Simulation summary

* RhO2 on top of AlN (10-10): DFT (r2SCAN) interfacial energy -2.49 J/m^2
* Tb on top of BeTe (001): DFT (r2SCAN) interfacial energy -1.64 J/m^2
* W2B on top of H-terminated diamond (110): DFT (r2SCAN) interfacial energy 2.31 J/m^2